DFT results

Li4IrCu [P6/mmm] was studied in r²SCAN, where its net magnetic moment μ equals 0.00 μB per atom.
Within r²SCAN, Pd5BiTe [P4/mmm] is found to have a number of 4d electrons per palladium atom in filled states of 9.4, a DOS-weighted average of E − E_F over occupied Pd 4d states of -2.87 eV, a number of 6s electrons per bismuth atom in filled states of 1.7, a DOS-weighted average of E − E_F over occupied Bi 6s states of -11.42 eV, a number of 6p electrons per bismuth atom in filled states of 3.1 and a DOS-weighted average of E − E_F over occupied Bi 6p states of -4.11 eV.
Within r²SCAN, FeCo6Pt [C2/m] is found to have a Fe-site V_zz of 1.03 ×10²¹ V/m².
Within r²SCAN, the (010) surface of Ba2Sc2O5 [Pbam] (ending in O over BaSc) is found to have an out-of-plane displacement of outer oxygen atoms (positive away from the slab centre) of -2.56 Å.